ThNa2KF8 [I-4m2] / r²SCAN / enthalpy of formation -3.3 eV atom⁻¹
albertiniite (FeSO3·3H2O) / r2SCAN+U+rVV10 / net spin moment 0.0 μB per atom
AlGaIn2Sb4 [R3m] / PET-OMAD-S+D3(BJ) (machine-learned potential) (remark: without LO-TO splitting) / maximum zone-center phonon frequency (no LO-TO splitting) 322 cm⁻¹
anatase titania [I4_1/amd], pair made of an yttrium atom occupying a titanium lattice site and an aluminum atom occupying a titanium lattice site / r²SCAN (remark: the host may rearrange around Al_Ti–Y_Ti(+1); a lower state of Al_Ti–Y_Ti(+1) may be missing) / transition level ε(+/0) measured from the VBM 0.14 eV
HfB12(110) covered by CaTi2O4(001) / r2SCAN+rVV10 / work of interfacial separation 2.47 J/m^2 / closest atomic contact across the interface 1.45 angstrom / contact potential difference -2.37 eV
Pd2La2O5 [P4_2/m], n-type carriers / r2SCAN with spin–orbit coupling / maximum PF/τ at 300 K 4.6 ×10¹⁰ W/(m K² s) / maximum PF/τ at 600 K 13 ×10¹⁰ W/(m K² s) / maximum PF/τ at 900 K 17 ×10¹⁰ W/(m K² s)
Ti2Cu2La2Ra2O11 [P4/mmm] / r²SCAN / magnitude of the spin contribution to the copper magnetic moment in the presence of SOC 0.49 μB
RhNiLaSb2 [P4/nmm] / r²SCAN / DOS at the Fermi level 0.38 per eV per atom
Mn3Ca4SbO12 [P-1] / HSE / maximum absolute local magnetic moment on Mn (atomic-sphere integration) 3.10 μB
HfGe2F8 [C2/m], (100) surface, ending in Ge over 3 F, from the bulk band edges / r2SCAN+rVV10 / conduction band minimum below the vacuum level 2.4 eV
CuIr2Zr [P4/mmm] / r²SCAN / lowest q = 0 optical phonon frequency ν_opt (minus sign if imaginary) 116.8 cm⁻¹ / phonon resistivity ρph perpendicular to c at T = 300 K 19.40 micro-ohm cm / phonon-limited electrical resistivity ρc at 300 K 37.33 micro-ohm cm / λ 0.377 / electron MFP at 300 K 6.292 nm
Al2Fe3Cr [Cmmm] / r²SCAN / average net Bader charge per Cr atom 0.38 e / average net Bader charge per Fe atom -1.12 e / average net Bader charge per Al atom 1.49 e
C12H8CuI2N2O4 [P21/c] / HSE / maximum absolute local magnetic moment on Cu (atomic-sphere integration) 0.71 μB
Y2Ni4RhGe3 [P-4m2] / r²SCAN / dNN(Ni–Ge) 2.31 angstrom / dNN(Ni–Rh) 2.43 angstrom / dNN(Y–Ni) 3.00 angstrom
CaFeV(P2O7)2 [P1] / r2SCAN+U shifted to the HSE06 gap / optical absorption edge at 1 μm⁻¹ (direct transitions only) 2.83 eV / calculated absorption threshold measured from the band-gap energy 0.05 eV / optical absorption edge at 10 μm⁻¹ (direct transitions only) 4.61 eV / α at 589 nm (direct transitions only) 0.00 per μm / ideal solar cell efficiency for a 0.5 μm thick absorber with direct absorption only 4.5 %
CuCeCsS3 [Cmcm] / r2SCAN+rVV10 / a-axis hole effective mass 1.2 mₑ / mh* (∥ b) 2.6 mₑ / hole effective mass along the c axis 3.8 mₑ
Sr3ScP3 [Pnma] / r2SCAN+rVV10 / avg. on-site spring constant k of Sr 74 N/m / avg. on-site spring constant k of Sc 156 N/m / avg. on-site spring constant k of P 98 N/m
C14 Laves phase Zn2Mg / r²SCAN / S11 + S12 at 0 K 5.80 1/TPa / elastic compliance S13 at 0 K -1.16 1/TPa / elastic compliance S33 at 0 K 6.76 1/TPa
InCu3Pd12 [P4/mmm] / r²SCAN / bulk modulus B0 174 GPa
MgPbSeTe [R3m] / LDA (remark: doubtful: the gap is so narrow that the bands may be inverted) / directional harmonic mean hole mass ⟨1/mh*⟩⁻¹ 0.265 mₑ
monoclinic hafnia [P2_1/c], pair made of a scandium atom occupying a hafnium lattice site and a barium atom occupying a hafnium lattice site / HSE (remark: the host may rearrange around Ba_Hf–Sc_Hf(-1)) / transition level ε(−/3−) measured from the VBM 2.10 eV / transition level ε(−/3−) measured down from the CBM 3.58 eV
Sr2IrPtIn4 [Amm2] / PET-OMat-S (machine-learned potential) / lowest q = 0 optical phonon frequency ν_opt (minus sign if imaginary) 62.42 cm⁻¹
SrGa2Se2Te2 [Cccm] / HSE / calculated band gap 1.9 eV
CdZn4Se5 [R3m], interstitial Se / r2SCAN with HSE06 band edges / unpaired-spin count for q = +1 1 / unpaired-spin count for q = 0 0.00
AuAgTi [P4/nmm] / r²SCAN / enthalpy of formation -0.3 eV atom⁻¹
Pt2MgSc2 [Immm] / r²SCAN / plasma frequency 4.29 eV / rms electron group velocity at EF 4.09 ×10⁵ m/s / figure of merit ρ0λ 12.4 ×10⁻¹⁶ Ω m² / min. plasma freq. 2.91 eV / largest principal value of ωp 5.94 eV / best-axis ρλ 7.16 ×10⁻¹⁶ Ω m²
double perovskite RuTmBa2O6 / r²SCAN (remark: 4f levels left out) / calculated band gap 0.9 eV
CdK6O4 [P6_3mc] / r²SCAN / m*_DOS (electrons) 0.44 mₑ / effective conduction band density of states (300 K) 7.2e+18 per cm³ / splitting between the lowest and second-lowest conduction bands 2.04 eV / effective mass of holes 33 mₑ / m*_DOS,h 36 mₑ / effective DOS Nv (T = 300 K) 5.4e+21 per cm³
KAuSe [Cmcm] / r2SCAN+rVV10 with HSE06 band edges / depth of the n-type pinning level below EC 1.20 eV
anti-La2O3-type Mg3Sb2, tin atom occupying an antimony lattice site, in the growth that favours it most / r2SCAN+rVV10 with HSE06 band edges / E_form at the VBM (q = 0) 0.81 eV / E_form at the VBM (q = -1) 0.82 eV
AlCuY2 [Amm2] / r²SCAN / abs. cross section per particle volume (small sphere in water, 400–700 nm) 28 μm²/μm³ / abs. cross section per particle volume (small sphere in water, 700–1350 nm) 6.0 μm²/μm³
C8H5F [P2_1] / r2SCAN+rVV10 / elastic constant C11 25.7 GPa / elastic constant C12 5.8 GPa / elastic constant C13 5.8 GPa / elastic constant C22 14.6 GPa / elastic constant C23 10.0 GPa / elastic constant C33 11.4 GPa